chalcopyrite beryllium silicon nitride (110) (I-42d, #122), BeSiN2-terminated, with BeSiN2 beneath
functional: DFT-r2SCAN
out-of-plane displacement of outer nitrogen atoms (positive away from the slab centre): 0.00 angstrom
out-of-plane displacement of outer beryllium atoms (positive away from the slab centre): -0.20 angstrom
out-of-plane displacement of outer silicon atoms (positive away from the slab centre): -0.21 angstrom

Br2 Mn1 O2 Sn2 (C2/m, #12)
functional: r²SCAN+U+rVV10
energy cost of exfoliation per unit area (ΔE_exf): 18.3 meV/Å^2
per-atom exfoliation energy: 58 meV/atom
monolayer ionization energy: 5.94 eV

Sr2Pd2Pb (C2/c)
functional: DFT-r2SCAN
Fermi-level density of states: 0.63 per eV per atom

intermetallic Ta2PtAl3 (P6_3/mmc, #194), on the lattice of Ta2NiAl3
functional: mBEEF
average DOS within approximately ±0.4 eV of the Fermi level: 0.325 states/eV per atom

HfPtSn (F-43m)
functional: DFT-r2SCAN
elastic constant C11: 236 GPa
elastic constant C12: 113 GPa
elastic constant C44: 83.1 GPa

As2 K3 La1 O8 (P2_1, #4)
functional: DFT-r2SCAN
remark: signs depend on the cell's orientation
d14 (SHG): -0.14 pm/V
d23 (SHG): -0.14 pm/V
d16 (SHG): 0.06 pm/V
d22 (SHG): 0.05 pm/V

Mg2Au9Zn (P4/mmm)
functional: rev-vdW-DF2
remark: doubtful
average DOS within approximately ±0.4 eV of the Fermi level: 0.296 states/eV per atom

K3TmSc2O6 (C2/m)
functional: DFT-r2SCAN
nearest-neighbour Sc–O distance: 2.16 angstrom
nearest-neighbour Tm–O distance: 2.24 angstrom
nearest-neighbour K–O distance: 2.68 angstrom

ordered In0.25Ga0.75N (Cm, #8), indium vacancy (VIn)
functional: r²SCAN with HSE06 band edges
remark: further charges may be stable
E(1-/2-) - E_VBM: 1.80 eV
E_CBM - E(1-/2-): 0.39 eV

scandium palladium selenide (Sc2PdSe) (Cmcm, #63)
functional: DFT-r2SCAN
Fermi-level density of states: 0.68 per eV per atom

Bi1 N2 S1 Ti4 (P-6m2, #187)
functional: DFT-r2SCAN
DOS at E_F with SOC: 0.48 per eV per atom

yttrium aluminum oxide (Y4Al2O) (I4/mmm, #139)
functional: DFT-PBEsol
min. optical phonon freq. at Γ (imag. as negative): 88.68 cm⁻¹